DFT results

According to r2SCAN meta-GGA, Be4GeSi2BC3N (space group R3m) has a D_calc of 3.49 g/cm³, a ΔE vs. competing phases of 165 meV per atom and a cohesive energy of 5.45 eV/atom. According to r²SCAN+rVV10, monoclinic Nb2Se(001) on a cubic TiN(100) substrate has a W_sep of 1.18 J m-2, a shortest distance across the interface of 2.30 angstrom and a ΔΦ (Nb2Se relative to TiN) of 0.744 eV. At the r2SCAN meta-GGA level, a (110) slab of Ru3Sn7 (space group Im-3m) shows a γ_surf of 1.1 J m-2. At the r2SCAN meta-GGA level, Zr4Si2CN (space group P-3m1) shows a D_calc of 5.857 g/cm³, a mean distance to the closest neighbouring atom of 2.426 angstrom, a unit-cell edge length a of 3.293 angstrom, a cell length c of 13.50 angstrom and an average distance from the Zr site to its 3 nearest neighbors of 2.293 angstrom. At the r²SCAN+rVV10 level, Pb2HgCrO6 (space group P-1) shows a ratio of bulk modulus to shear modulus of 2.68, a P-wave velocity VP of 2.57 km s⁻¹, a transverse elastic wave velocity vt of 1.28 km s⁻¹, a vm of 1.44 km s⁻¹, a TD of 169 K and a κph,min of 0.44 W/mK. At the r²SCAN+U+rVV10 level, MnO15P5 (space group P21/m) shows a volume of 13 Å^3/atom. According to r2SCAN meta-GGA, CaIn2Y (space group Fm-3m) has a calculated electronic band gap of 0.0 eV. According to r2SCAN meta-GGA, Ba3Sb4Zn2 (space group C2/m) has a calculated electronic band gap of 0.0 eV.